First-principles data

Compound, Space group, Method, Absorption of a small sphere in water (400 to 700 nm) [μm²/μm³], Absorption of a small sphere in water (700 to 1350 nm) [μm²/μm³]
SnCoLa4Sb, #63, r²SCAN, 15, 6.0